Formula & Symmetry & System & Method & Remark & Result \\
\hline
Cu2Hf & I4/mmm, tetragonal & - & LDA+SOC & - & density of electronic states g(E) within roughly 0.2 eV on either side of the Fermi level 0.483 states/eV per atom; mean Fermi velocity ⟨vF⟩ 2.812 10⁵ m/s \\
Zr3P & P42/n & (100) surface, ending in Zr over P & r²SCAN & - & isotropic surface stress f (tensile positive) 1.7 N/m \\
SmMnSbO & P4/nmm & - & r²SCAN & - & Sm RMS displacement per axis at 298 K 0.082 Å; Mn RMS displacement per axis at 298 K 0.101 Å; Sb RMS displacement per axis at 298 K 0.095 Å; O RMS displacement per axis at 298 K 0.084 Å \\
LiBBr4 & P-42c, tetragonal & - & r²SCAN + spin-orbit coupling & - & energy separation of the spin-split valence bands 0.00 meV; energy separation of the spin-split conduction bands 0.00 meV \\
LaY2Ni4Al2 & C2/m & - & r²SCAN & - & RMS Fermi speed 0.31 ×10⁶ m/s; logarithmic average phonon frequency ω_log 14 meV; root-mean-square phonon energy ħω_2 weighted by electron–phonon coupling 18 meV; product λ⟨ω²⟩ of electron-phonon coupling strength and mean-square phonon energy 130 meV²; energy below which phonons contribute 50% of the EPC constant λ 15 meV; ħω_max 43 meV \\
NbZrSe4 & P2/m, monoclinic & - & r²SCAN+rVV10 & - & Zr 4d PDOS per atom integrated over occupied states 2.8; Nb 4d PDOS per atom integrated over occupied states 4.0; Se 4p PDOS per atom integrated over occupied states 4.4; EF-referenced center of mass of the occupied Se 4p partial DOS -3.28 eV \\
Fe2SrSb2 & P-3m1, trigonal & - & GGA-PBEsol & - & density of electronic states g(E) within roughly 0.2 eV on either side of the Fermi level 0.611 states/eV per atom; electron spin polarization in an energy window around EF -31.91 %; G_VRH 18.13 GPa; E_VRH 49.44 GPa; elastic modulus C11 78.97 GPa; elastic modulus C12 39.08 GPa \\
V2FrBr6 & C2/m, monoclinic & - & HSE06 & - & highest V on-site moment magnitude within atom-centered spheres 2.53 μ_B \\
Cu2Mg2Ba3Sb4 & P-3m1, trigonal & - & r²SCAN+rVV10 & - & distance to the convex hull 8 meV/atom; cohesion energy 3.59 eV per atom; density ρ 5.38 g cm⁻³; SOC-corrected formation energy -0.885 eV per atom \\
V2ZrBaO8 & P-3m1, trigonal & - & HSE06 & - & lowest optical phonon frequency at Γ (imaginary shown as negative) 12.19 cm⁻¹ \\
rutile SnO2 & P4_2/mnm, tetragonal & Sn vacancy (V_Sn) & PBE0 & v_Sn(-4) may not be converged; v_Sn can rearrange into a lower defect & trap level Et − Ev (3-/4-) 2.85 eV \\
MgIn3 & I4/mmm & - & r²SCAN+rVV10 & - & formation energy from the elements -0.07 eV per atom \\
Pt9RhLa2 & Cmmm, orthorhombic & - & r²SCAN & - & main component Vzz of the EFG tensor at La 14.1 ×10²¹ V/m²; ηQ(La) 0.07; absolute value of the nuclear quadrupole coupling constant of lanthanum 70.3 MHz; highest pure quadrupole resonance frequency of lanthanum 15.1 MHz \\
Pb3SeTe2 & Immm, orthorhombic & - & r²SCAN & - & V/N 33.1 A^3/atom \\
LaPdAl2Ge & I4mm & - & r²SCAN & - & 5d-projected local density of states at the Fermi level per eV per lanthanum atom 0.42; 4f-projected local density of states at the Fermi level per eV per lanthanum atom 0.056; 4d-projected local density of states at the Fermi level per eV per palladium atom 0.10; 3p-projected local density of states at the Fermi level per eV per aluminum atom 0.21; 4s-projected local density of states at the Fermi level per eV per germanium atom 0.010; 4p-projected local density of states at the Fermi level per eV per germanium atom 0.14 \\
ordered Sn0.8Ge0.2S0.8Se1.2 & Cm, monoclinic & sheet, layer number N = 1 & rVV10 & - & cleavage energy 0.37 J m-2 \\